Simulation summary

Compound  Space group  Method  Result
Ta6MnAl  Pm-3, No. 200  r2SCAN  interband ε2 (3 eV) 15; interband ε2 (5 eV) 11
Ba3Zn2Sn3  Cmcm, No. 63  r2SCAN  interband ε2 (0.5 eV) 6.3; interband ε2 (0.75 eV) 12; interband ε2 (1 eV) 18; interband ε2 (1.25 eV) 22; interband ε2 (1.5 eV) 22; interband ε2 (2 eV) 25
PdVSe5  Cmcm, No. 63  r2SCAN+rVV10  interband ε2 (0.5 eV) 60; interband ε2 (0.75 eV) 18; interband ε2 (1 eV) 18; interband ε2 (1.25 eV) 17; interband ε2 (1.5 eV) 16; interband ε2 (2 eV) 15
Ba3Au2Si4  C2/m  r2SCAN  interband ε2 (0.5 eV) 30; interband ε2 (0.75 eV) 23; interband ε2 (1 eV) 14; interband ε2 (1.25 eV) 12; interband ε2 (1.5 eV) 14; interband ε2 (2 eV) 8.1
Hf2ZnSi  P2_1/m, No. 11  r2SCAN  interband ε2 (0.5 eV) 35; interband ε2 (0.75 eV) 26; interband ε2 (1 eV) 22; interband ε2 (1.25 eV) 20; interband ε2 (1.5 eV) 15; interband ε2 (2 eV) 16
Zn3Ga2Al  P6_3/mmc, No. 194  r2SCAN  interband ε2 (0.5 eV) 216; interband ε2 (0.75 eV) 207; interband ε2 (1 eV) 107; interband ε2 (1.25 eV) 65; interband ε2 (1.5 eV) 31; interband ε2 (2 eV) 10
Pt6AgSn  P4/mmm, No. 123  r2SCAN  interband ε2 (3 eV) 14; interband ε2 (5 eV) 5.9
Sc3Pd4Zn4  Immm, No. 71  r2SCAN  interband ε2 (3 eV) 9.7; interband ε2 (5 eV) 6.3
Sr2Au3Al  Fmmm, No. 69  r2SCAN  interband ε2 (0.5 eV) 62; interband ε2 (0.75 eV) 30; interband ε2 (1 eV) 19; interband ε2 (1.25 eV) 12; interband ε2 (1.5 eV) 18; interband ε2 (2 eV) 12
TiTaAu  P4/nmm  r2SCAN  interband ε2 (3 eV) 15; interband ε2 (5 eV) 11
Cs4IrH6  R-3c, No. 167  r2SCAN+rVV10  interband ε2 (3 eV) 0.21; interband ε2 (5 eV) 1.7
TiRh2Pt  P4/mmm, No. 123  r2SCAN  interband ε2 (3 eV) 30; interband ε2 (5 eV) 6.4
CuZn2In  P2_1/m, No. 11  r2SCAN  interband ε2 (3 eV) 7.8; interband ε2 (5 eV) 3.1
Sr2MgAu2  P4/mbm, No. 127  r2SCAN  interband ε2 (3 eV) 2.5; interband ε2 (5 eV) 5.0
SrAlGe  P63/mmc  r2SCAN  interband ε2 (3 eV) 15; interband ε2 (5 eV) 6.2
Sc3Ru2Cu  P4/mmm, No. 123  r2SCAN  interband ε2 (0.5 eV) 65; interband ε2 (0.75 eV) 36; interband ε2 (1 eV) 22; interband ε2 (1.25 eV) 19; interband ε2 (1.5 eV) 16; interband ε2 (2 eV) 13
CoRuZnSn  F-43m, No. 216  r2SCAN  interband ε2 (3 eV) 7.9; interband ε2 (5 eV) 7.0
YCu2As2O4Se2  C2/m, No. 12  r2SCAN  interband ε2 (0.5 eV) 14; interband ε2 (0.75 eV) 1.4; interband ε2 (1 eV) 0.59; interband ε2 (1.25 eV) 0.35; interband ε2 (1.5 eV) 0.28; interband ε2 (2 eV) 4.4
Zr3NiPd2Zn3  P-62m, No. 189  r2SCAN  interband ε2 (0.5 eV) 106; interband ε2 (0.75 eV) 48; interband ε2 (1 eV) 30; interband ε2 (1.25 eV) 21; interband ε2 (1.5 eV) 25; interband ε2 (2 eV) 25
Ni3CuGa2  P-3m1  r2SCAN  interband ε2 (0.5 eV) 45; interband ε2 (0.75 eV) 14; interband ε2 (1 eV) 13; interband ε2 (1.25 eV) 13; interband ε2 (1.5 eV) 13; interband ε2 (2 eV) 12
Ti3Ni2Zn3  P-62m  r2SCAN  interband ε2 (3 eV) 17; interband ε2 (5 eV) 7.4
Zr4InGaC2  P-6m2, No. 187  r2SCAN  interband ε2 (0.5 eV) 23; interband ε2 (0.75 eV) 23; interband ε2 (1 eV) 23; interband ε2 (1.25 eV) 18; interband ε2 (1.5 eV) 19; interband ε2 (2 eV) 17
PdPtZn2  Fm-3m, No. 225  r2SCAN  interband ε2 (3 eV) 8.6; interband ε2 (5 eV) 7.5
BaAu2Zn5  Immm, No. 71  r2SCAN  interband ε2 (0.5 eV) 71; interband ε2 (0.75 eV) 43; interband ε2 (1 eV) 44; interband ε2 (1.25 eV) 34; interband ε2 (1.5 eV) 29; interband ε2 (2 eV) 21
ZrTi5C6  C2/m, No. 12  r2SCAN  interband ε2 (0.5 eV) 34; interband ε2 (0.75 eV) 32; interband ε2 (1 eV) 26; interband ε2 (1.25 eV) 21; interband ε2 (1.5 eV) 19; interband ε2 (2 eV) 17
Ti3Cu4In  P4/mmm  r2SCAN  interband ε2 (0.5 eV) 46; interband ε2 (0.75 eV) 39; interband ε2 (1 eV) 33; interband ε2 (1.25 eV) 25; interband ε2 (1.5 eV) 20; interband ε2 (2 eV) 15
LaMg2  P63/mmc  r2SCAN  interband ε2 (3 eV) 6.8; interband ε2 (5 eV) 5.6
Ca4InSi  C2/c, No. 15  r2SCAN  interband ε2 (0.5 eV) 21; interband ε2 (0.75 eV) 39; interband ε2 (1 eV) 31; interband ε2 (1.25 eV) 26; interband ε2 (1.5 eV) 23; interband ε2 (2 eV) 12
DyIrSi  Pnma  r2SCAN  interband ε2 (3 eV) 13; interband ε2 (5 eV) 9.1
TaReSi  Ima2, No. 46  r2SCAN  interband ε2 (3 eV) 22; interband ε2 (5 eV) 12
Dy2AuAl6Si4  R-3m, No. 166  r2SCAN  interband ε2 (0.5 eV) 18; interband ε2 (0.75 eV) 20; interband ε2 (1 eV) 15; interband ε2 (1.25 eV) 13; interband ε2 (1.5 eV) 17; interband ε2 (2 eV) 21
Zr4IrPd3  Pm  r2SCAN  interband ε2 (0.5 eV) 73; interband ε2 (0.75 eV) 44; interband ε2 (1 eV) 33; interband ε2 (1.25 eV) 29; interband ε2 (1.5 eV) 25; interband ε2 (2 eV) 19